Bi2 Na3 S6 Tm1 (C2/m) / r²SCAN (remark: 4f levels left out) / calculated E_g^dir: 2.58 eV